Ge5Si3 (space group P-43m) by HSE06 with spin-orbit coupling => HSE06 direct–fundamental gap difference including SOC 0.05 eV, spin–orbit lowering of the HSE06 gap Eg 0.07 eV
2H-Ge₀.₅Si₀.₅ by HSE06 with spin-orbit coupling => HSE06 direct–fundamental gap difference including SOC 0.17 eV, spin–orbit lowering of the HSE06 gap Eg 0.07 eV